Calculated properties

Task: estimate the DFT (r2SCAN) result for ordered Hf₀.₅Ti₀.₅GeO₄ (I-4) ((1,1) superlattice).
Answer: cell volume per atom 10 Å³ per atom

Task: estimate the HSE06 + SOC result for holes in BiScSe3 (R3m).
Answer: thermoelectric power at 900 K and a carrier density of 1e+18 cm⁻³ 296 μV/K, thermoelectric power at 900 K and a carrier density of 1e+19 cm⁻³ 355 μV/K, thermoelectric power at 900 K and a carrier density of 1e+20 cm⁻³ 186 μV/K and thermoelectric power at 900 K and a carrier density of 1e+21 cm⁻³ 61 μV/K

Task: estimate the the Boltzmann equation for a metal (r2SCAN, scaled by Ziman's formula, with PBEsol's spin-orbit correction) result for Al3 C5 Hf3 (R3m) (spin-orbit: if heavy).
Answer: electrical resistivity due to phonon scattering at 77 K in the Ziman approximation, using r2SCAN with any correction for spin-orbit interaction 2.26 micro-ohm cm

Task: estimate the r2SCAN+U and HSE06 result for Co1 Cu2 F6 (C2/m).
Answer: optical dielectric constant 2.43, ionic contribution to the dielectric constant 5.51, refractive index 1.56, birefringence 0.111, R (below Eg) 0.048 and electronic polarisability 8.38 Å³ per formula unit

Task: estimate the DFT (r2SCAN) result for LaAgTa2O7 (I-4m2).
Answer: no 2.075 and refractive index for light polarized along the c axis 2.103

Q: What does DFT (r2SCAN) give for Ga1 Pd1 Sn1 Sr1 (R3m)?
A: The reflectivity at 450 nm is 35 %, the reflectivity at 550 nm is 49 %, the reflectivity at 633 nm is 54 % and the reflectivity at 650 nm is 56 %.

Q: What does PET-MAD-S 1.6 (machine-learned potential) give for As2 B3 In2 Sb3 (Imm2)?
A: The lowest ω_opt(Γ) (< 0 if imaginary) is 39.62 1/cm.

Q: What does HSE06 + SOC give for conduction electrons in Cu2 S2 Te1 Zr1 (C2/m)?
A: The thermoelectric power at 300 K and a carrier density of 1e+18 cm⁻³ is -472 μV/K, the thermoelectric power at 300 K and a carrier density of 1e+19 cm⁻³ is -277 μV/K, the thermoelectric power at 300 K and a carrier density of 1e+20 cm⁻³ is -110 μV/K and the thermoelectric power at 300 K and a carrier density of 1e+21 cm⁻³ is -10 μV/K.

Task: estimate the DFT (r2SCAN) result for a neutral V_{Te} center (site 3 of 3) in Pb7 Se1 Te6 (I4/mmm) (28 atoms/cell).
Answer: mean outward NN displacement Δr around the defect -0.080 Å and maximum displacement of a host atom from its unrelaxed position 0.692 Å

Q: What does DFT (r2SCAN) give for Na3 O8 Tc1 Y3 (R-3m)?
A: The shortest Tc–O bond length is 2.06 Å, the shortest Y–O bond length is 2.24 Å and the shortest Na–O bond length is 2.47 Å.

Q: What does HISS give for Mo1 N3 Ta2 (R32) (+1% [0001] uniaxial strain)?
A: The lowest ω_opt(Γ) (< 0 if imaginary) is 176.5 1/cm.

Q: What does DFT (r2SCAN) give for In2 N5 P1 Si2 Sr2 (P1)?
A: The lowest ω_opt(Γ) (< 0 if imaginary) is 84.98 1/cm, the average high-frequency dielectric constant is 6.010 and the polarization-averaged long-wavelength refractive index is 2.451.